DFT results

compound & space group & system & theory & remark & result \\
\hline
Li$_2$O$_2$ (lithium peroxide) & Immm & p-type carriers & HSE06 with spin–orbit coupling & - & Seebeck coefficient at 900 K (doping 1e+18 per cm³) 781 μV/K; Seebeck coefficient at 900 K (doping 1e+19 per cm³) 583 μV/K; Seebeck coefficient at 900 K (doping 1e+20 per cm³) 386 μV/K; Seebeck coefficient at 900 K (doping 1e+21 per cm³) 208 μV/K \\
Ba3SrGe2O8 & P-3m1 & electrons & HSE06 with spin–orbit coupling & - & Seebeck coefficient at 900 K (doping 1e+18 per cm³) -516 μV/K; Seebeck coefficient at 900 K (doping 1e+19 per cm³) -320 μV/K; Seebeck coefficient at 900 K (doping 1e+20 per cm³) -142 μV/K \\
Zr$_2$NiAs$_2$ & P6$_3$/mmc & p-type carriers & r2SCAN with spin–orbit coupling & The undoped crystal's own electrons and holes change the coefficient by 10 μV/K or more up to 10²¹ per cm³ at 300 K, up to 10²¹ at 600 K and up to 10²¹ at 900 K, and the second set's often at heavier doping and lower temperature too. Those values, of which some even have their sign reversed, hang on the overlap, and on giving electrons and holes the same relaxation time. r2SCAN can close a real gap. HSE06 gives these bands no gap & Seebeck coefficient at 900 K (doping 1e+18 per cm³) -37 μV/K; Seebeck coefficient at 900 K (doping 1e+19 per cm³) -37 μV/K; Seebeck coefficient at 900 K (doping 1e+20 per cm³) -35 μV/K \\
Ca2AgSi3 & Fmmm & electrons & r2SCAN with spin–orbit coupling & The undoped crystal's own electrons and holes change the coefficient by 10 μV/K or more up to 10²⁰ per cm³ at 300 K, up to 10²¹ at 600 K and up to 10²¹ at 900 K, and the second set's often at heavier doping and lower temperature too. Those values hang on the overlap, and on giving electrons and holes the same relaxation time. r2SCAN can close a real gap. HSE06 gives these bands no gap & Seebeck coefficient at 900 K (doping 1e+18 per cm³) -16 μV/K; Seebeck coefficient at 900 K (doping 1e+19 per cm³) -16 μV/K; Seebeck coefficient at 900 K (doping 1e+20 per cm³) -18 μV/K; Seebeck coefficient at 900 K (doping 1e+21 per cm³) -34 μV/K \\
Y2S3 & Pnma & electrons & r2SCAN with spin–orbit coupling & The undoped crystal's own electrons and holes change the coefficient by 10 μV/K or more up to 10¹⁸ per cm³ at 900 K, and the second set's often at heavier doping and lower temperature too. Those values hang on the gap, and on giving electrons and holes the same relaxation time. r2SCAN usually makes a gap too narrow. HSE06 gives these bands a gap of 1.44 eV & Seebeck coefficient at 900 K (doping 1e+18 per cm³) -528 μV/K; Seebeck coefficient at 900 K (doping 1e+19 per cm³) -347 μV/K; Seebeck coefficient at 900 K (doping 1e+20 per cm³) -164 μV/K \\
ordered MgSn$_{0.5}$Ge$_{0.5}$N$_2$ & Pmn2$_1$ & conduction-band electrons & r2SCAN with spin–orbit coupling & - & Seebeck coefficient at 900 K (doping 1e+18 per cm³) -436 μV/K; Seebeck coefficient at 900 K (doping 1e+19 per cm³) -244 μV/K; Seebeck coefficient at 900 K (doping 1e+20 per cm³) -91 μV/K \\
BaZrN2 & P4/nmm & holes & r2SCAN with spin–orbit coupling & - & Seebeck coefficient at 900 K (doping 1e+18 per cm³) 748 μV/K; Seebeck coefficient at 900 K (doping 1e+19 per cm³) 552 μV/K; Seebeck coefficient at 900 K (doping 1e+20 per cm³) 359 μV/K; Seebeck coefficient at 900 K (doping 1e+21 per cm³) 188 μV/K \\
MgSiF$_6$ (magnesium hexafluorosilicate) & R-3 & conduction-band electrons & HSE06 with spin–orbit coupling & - & Seebeck coefficient at 900 K (doping 1e+18 per cm³) -561 μV/K; Seebeck coefficient at 900 K (doping 1e+19 per cm³) -364 μV/K; Seebeck coefficient at 900 K (doping 1e+20 per cm³) -178 μV/K \\
BaSbSe$_2$F & P-1 & conduction-band electrons & HSE06 with spin–orbit coupling & - & Seebeck coefficient at 900 K (doping 1e+18 per cm³) -636 μV/K; Seebeck coefficient at 900 K (doping 1e+19 per cm³) -439 μV/K; Seebeck coefficient at 900 K (doping 1e+20 per cm³) -252 μV/K; Seebeck coefficient at 900 K (doping 1e+21 per cm³) -112 μV/K \\
KMnO4 & Pnma & holes & HSE06 with spin–orbit coupling & The holes are so heavy that they may hop rather than move in bands, which the calculation assumes & Seebeck coefficient at 900 K (doping 1e+18 per cm³) 858 μV/K; Seebeck coefficient at 900 K (doping 1e+19 per cm³) 660 μV/K; Seebeck coefficient at 900 K (doping 1e+20 per cm³) 462 μV/K; Seebeck coefficient at 900 K (doping 1e+21 per cm³) 265 μV/K \\
BaCuP & P6$_3$/mmc & p-type carriers & r2SCAN with spin–orbit coupling & The undoped crystal's own electrons and holes change the coefficient by 10 μV/K or more up to 10²⁰ per cm³ at 300 K, up to 10²¹ at 600 K and up to 10²¹ at 900 K, and the second set's often at heavier doping and lower temperature too. Those values, of which some even have their sign reversed, hang on the overlap, and on giving electrons and holes the same relaxation time. r2SCAN can close a real gap. HSE06 gives these bands no gap & Seebeck coefficient at 900 K (doping 1e+19 per cm³) 2 μV/K; Seebeck coefficient at 900 K (doping 1e+20 per cm³) 8 μV/K; Seebeck coefficient at 900 K (doping 1e+21 per cm³) 50 μV/K \\
AuInS$_2$ & P6$_3$/mmc & p-type carriers & HSE06 with spin–orbit coupling & - & Seebeck coefficient at 900 K (doping 1e+18 per cm³) 761 μV/K; Seebeck coefficient at 900 K (doping 1e+19 per cm³) 563 μV/K; Seebeck coefficient at 900 K (doping 1e+20 per cm³) 365 μV/K; Seebeck coefficient at 900 K (doping 1e+21 per cm³) 170 μV/K \\